Simulation summary

1. tetragonal chromium orthoniobate [No. 109]: r2SCAN total spin moment per formula unit 0.00 μB
2. rhombohedral mercury(II) iodide [No. 166]: r2SCAN+D4 total magnetic moment 0.00 μB per formula unit
3. trigonal Lu₂UO₆ [No. 150]: r2SCAN total spin moment 0.00 μB per formula unit
4. spinel zinc manganese oxide: B3LYP (remark: in its own antiferromagnetic order) total magnetic moment 0.00 μB per formula unit
5. In2S3 [R3m]: rev-vdW-DF2 magnetic moment per formula unit 0.00 μB
6. orthorhombic Co₂RuO₄ [No. 74]: HSEsol (remark: other calculations of this phase find no net moment) magnetic moment per formula unit 2.75 μB
7. K2TiSb2S6 [P-3]: r2SCAN+rVV10 total spin moment 0.00 μB/formula unit
8. orthorhombic CrSnF₇ [No. 20]: r2SCAN+U+rVV10 total magnetic moment per formula unit 0.00 μB
9. trigonal Co₇PtNi₂ [No. 156]: r2SCAN (remark: another spin order may be lower) magnetic moment 14.54 μB/formula unit
10. hexagonal iron monogermanide: PBE (remark: in its own antiferromagnetic order) net magnetic moment 0.00 μB/formula unit
11. rhombohedral HgPtO [No. 160]: optB86b-vdW total spin moment 0.00 μB/formula unit
12. LiRhS2 [Fd-3m]: r2SCANh magnetic moment 0.00 μB/formula unit